r²SCAN predicts that tetragonal YScMgRu (space group P4mm) has an unscreened plasma frequency of 3.42 eV, an RMS Fermi velocity of 4.43 ×10⁵ m/s, a figure of merit ρ$_{0λ}$ of 19.6 ×10⁻¹⁶ Ω m², a smallest principal plasma frequency of 2.96 eV, a largest principal plasma frequency of 4.19 eV and a resistivity × MFP along the best axis of 13.0 ×10⁻¹⁶ Ω m².